{"compound": "Sr2LaV3O9", "space_group": "C2/m", "method": "HSE06", "electronic permittivity": 6.33, "refractive index": 2.52, "birefringence": 0.270, "reflectance below the gap": 0.186, "electronic polarisability [Å³ per formula unit]": 26.7}
{"compound": "cubic tricesium antimonide", "method": "r²SCAN and r²SCAN+rVV10", "electronic permittivity": 6.63, "ionic permittivity": 9.47, "refractive index": 2.57, "birefringence": 0.000, "reflectance below the gap": 0.194, "electronic polarisability [Å³ per formula unit]": 29.2, "observed": "Cs3Sb (phase not stated): refractive index = 3.81 (at 650 nm)"}
{"compound": "K2Mn(SeO4)2·2H2O", "space_group": "P-1, #2", "method": "HSE06", "electronic permittivity": 2.48, "refractive index": 1.57, "birefringence": 0.087, "reflectance below the gap": 0.050, "electronic polarisability [Å³ per formula unit]": 19.2}
{"compound": "Mg2ZnSb2", "space_group": "P3m1, #156", "method": "HSE06", "electronic permittivity": 14.2, "refractive index": 3.77, "birefringence": 0.146, "reflectance below the gap": 0.337, "electronic polarisability [Å³ per formula unit]": 24.0}
{"compound": "TlPb2Cl5", "space_group": "P21/c", "method": "HSE06", "electronic permittivity": 4.45, "refractive index": 2.11, "birefringence": 0.030, "reflectance below the gap": 0.127, "electronic polarisability [Å³ per formula unit]": 27.7}
{"compound": "Sr6BiAl(BO3)6", "space_group": "R-3, #148", "method": "r2SCAN", "electronic permittivity": 3.18, "lowest optical vibration at Γ [cm⁻¹]": 83, "highest vibration at Γ, with the longitudinal shift [cm⁻¹]": 1354, "mean frequency of the polar vibrations [cm⁻¹]": 166}
{"compound": "TiTa2O6", "space_group": "P42/mnm", "method": "HSE06", "electronic permittivity": 7.93, "refractive index": 2.82, "birefringence": 0.748, "reflectance below the gap": 0.227, "electronic polarisability [Å³ per formula unit]": 17.7}
{"compound": "MgMn2Si4O12", "space_group": "C2, #5", "method": "r²SCAN+U and HSE06", "electronic permittivity": 3.20, "ionic permittivity": 4.58, "refractive index": 1.79, "birefringence": 0.125, "reflectance below the gap": 0.080, "electronic polarisability [Å³ per formula unit]": 20.9}